Computed values

RbNa2SbO4 (space group #23)
functional: DFT (PBEsol)
volume of the conventional unit cell (Z = 2): 272.6 Å³

TiAl7 (space group #225)
functional: EAM (force field)
volume of the conventional unit cell: 528.7 Å³
number of atoms in the cell: 32